{"formula": "hexagonal Ag6Zn6Ga", "sg": "No. 191", "xc": "r²SCAN", "imaginary part of the interband dielectric function at 3 eV": 8.7, "imaginary part of the interband dielectric function at 5 eV": 3.4}